Computed values

1. PtSeS (space group P3m1), Se 3d core level, reference: 2H-NbSe2, in space group 194: r2SCAN meta-GGA core-level binding energy referenced to the VBM 54.43 eV, XPS chemical shift 1.33 eV, initial-state core-level shift 1.32 eV, BE shift due to core-hole screening 0.01 eV